Within r²SCAN+rVV10, amorphous Sn29Zn29In28Ge14 oxide (remark: a learned potential made the glass) is found to have a mass density of 6.13 g/cm³.
Ga₅As₃Te₃ (#7) was studied in r²SCAN+rVV10, where its ρ equals 5.54 g/cm³, its ΔE vs. competing phases equals 13 meV/atom and its cohesion energy equals 3.30 eV/atom.
Cu₂ZrI₆ (#7) was studied in r²SCAN+D4, where its ρ equals 5.00 g/cm³.
Within r2SCAN, LaBN (Cmcm) is found to have a ρ of 6.33 g/cm³, a ΔE vs. competing phases of 64 meV/atom, a cohesion energy of 6.18 eV/atom and a D(E_F) of 0.28 per eV per atom.
Within r²SCAN+rVV10, MgBe₄Te₅ (#156) is found to have a ρ of 4.76 g/cm³, a ΔE vs. competing phases of 59 meV/atom and a cohesion energy of 3.50 eV/atom.
MnFe4N5 (I4/m) was studied in r2SCAN, where its ρ equals 6.35 g/cm³, its ΔE vs. competing phases equals 192 meV/atom, its cohesion energy equals 4.63 eV/atom and its D(E_F) equals 0.42 per eV per atom.
Within r2SCAN, Mn2IrN (P-6m2) is found to have a ρ of 11.6 g/cm³.
SrBiVO₅ (#2) was studied in PBEsol, where its ρ equals 5.67 g/cm³ and its ΔE vs. competing phases equals -21 meV/atom.